We ran r2SCAN on Mn2Pt5Zn(0 3 1) (Pbam) and found that its specific surface energy is 1.85 J/m^2.
When the point defect Vac(Zr)^{0} in CrB-type ZrAl (μ_Zr at the Zr-rich limit) is calculated with r2SCAN, the formation energy of the unrelaxed defect is 3.79 eV.
When Mg3Fe4Pd6ZnAl6 (Pmmm) is calculated with r2SCAN, the bulk elastic modulus is 125 GPa.
We ran r2SCAN on EuSn3 (Pm-3m) and found that its Eu 5d PDOS at EF (states/eV/Eu atom) is 0.21, its Eu 4f PDOS at EF (states/eV/Eu atom) is 0.26, its Sn 5s PDOS at EF (states/eV/Sn atom) is 0.030 and its Sn 5p PDOS at EF (states/eV/Sn atom) is 0.21.
We ran r2SCAN+rVV10 with HSE06 band edges on barium trisulfide (001) (P-421m) contacted by titanium diantimonide (110) (I4/mcm) (remark: this method failed a lab check: a barrier's change between two metals on one substrate) and found that its Schottky barrier height for electrons is 1.01 eV and its Schottky barrier height for holes is 1.45 eV.
When Ca3In2P4 (Pnnm) is calculated with r2SCAN, the In 5s PDOS per atom integrated over occupied states is 1.0, the occupied In 5s band center relative to the valence band maximum is -6.52 eV, the In 5p PDOS per atom integrated over occupied states is 1.8, the P 3p PDOS per atom integrated over occupied states is 4.4 and the occupied P 3p band center relative to the valence band maximum is -2.13 eV.
We ran r2SCAN shifted to the HSE06 gap on MgHgSnS4 (Imma) and found that its a-axis refractive index at 589 nm is 2.74, its index of refraction along b at a wavelength of 589 nm is 2.90 and its refractive index for 589 nm light polarised parallel to the c-axis is 2.86.
We ran r2SCAN+rVV10 on Rb3KNa2Br6 (C2/m) and found that its average Bader volume of Rb is 28.9 Å3, its average Bader volume of K is 21.1 Å3, its average Bader volume of Na is 10.5 Å3 and its average Bader volume of Br is 46.5 Å3.
We ran r2SCAN on the (001) surface of Mg6Sn2Ge (Immm) (ending in Mg2Sn over Mg2Ge) and found that its specific surface energy is 0.71 J/m^2.
We ran SOGGA on Rb3CrTe4 (I-43m) and found that its cell volume per atom is 38.8 A^3/atom.
We ran r2SCAN on Rb4GeO4 (P21/c) and found that its bulk elastic modulus is 30 GPa.
When MgZnSe2 (Pmn21) is calculated with r2SCAN+rVV10 and r2SCAN, the maximum TSM electromechanical coupling k² is 2.1 %, the maximum effective transverse piezoelectric coefficient e31,f is 0.29 C/m² and the maximum thin-film energy harvesting figure of merit is 1.1 GPa.